compound  symmetry  functional  cell volume V (4 atoms) [Å³]  volume per atom [Å³]
Hf2TiRu intermetallic  P4/mmm, No. 123  GGA-PBEsol  71.35  17.84